1. Na3BeAlSi2O8 (P2_12_12): r2SCAN net magnetization 0.00 μB per atom
2. BiSbIBr (C2/m): r2SCAN+rVV10 net magnetization 0.00 μB per atom
3. Sr7Cl2F12 (P-6): r2SCAN net magnetization 0.00 μB per atom
4. Na2Au (Cmcm): r2SCAN net magnetization 0.00 μB per atom
5. Tl2S (P-3): r2SCAN+rVV10 net magnetization 0.00 μB per atom
6. Mn4Ni3Cu3Si2 (C2/m): r2SCAN net magnetization 0.00 μB per atom
7. Pt3B2 (R32): r2SCAN net magnetization 0.00 μB per atom
8. Al23AsO36 (P1): r2SCAN+rVV10 net magnetization 0.00 μB per atom
9. NaBaBO3 (C2/m): PBE0 net magnetization 0.00 μB per atom
10. CsAuO (Cmcm): r2SCAN+rVV10 net magnetization 0.00 μB per atom
11. BaTa2Nb2O6 (P4/mmm): r2SCAN net magnetization 0.00 μB per atom
12. Tc2C (P-31m): r2SCAN net magnetization 0.00 μB per atom
13. CaCuPH (P-6m2): r2SCAN net magnetization 0.00 μB per atom
14. RbVTeO6 (P1): r2SCAN (remark: the magnetic order is undecided) net magnetization 0.00 μB per atom
15. K4LiBi2 (R-3m): PBE net magnetization 0.00 μB per atom
16. LiWO2 (P-1): r2SCAN net magnetization 0.00 μB per atom
17. Cu2TiS2 (P-3m1): r2SCAN+rVV10 net magnetization 0.00 μB per atom
18. rinneite (K3NaFeCl6): r2SCAN+U+rVV10 (remark: the magnetic order is undecided) net magnetization 0.00 μB per atom
19. CuPd2Cl6 (C2/m): r2SCAN+rVV10 net magnetization 0.00 μB per atom
20. Sn2AsI2 (P-3m1): r2SCAN+rVV10 net magnetization 0.00 μB per atom
21. NaSc4Se5 (R3m): PBEsol net magnetization 0.00 μB per atom
22. LaMgCuAg (F-43m): r2SCAN net magnetization 0.00 μB per atom
23. FeSBr (Pmn2_1): r2SCAN+rVV10 net magnetization 0.00 μB per atom
24. GdCrO3 (Imma): r2SCAN+U net magnetization 0.00 μB per atom